Computed values

tetragonal Al5 Au1 Te8 (P-42m, tetragonal) by r²SCAN and r²SCAN+rVV10 (remark: signs depend on the cell's orientation) => ionic part of the EO coefficient r63 1.07 pm/V, ionic part of the EO coefficient r41 0.37 pm/V
Si3Ge4 (C2/m), at 2 GPa by PET-OMat-S (machine-learned potential) => volume per atom 22 Å³ per atom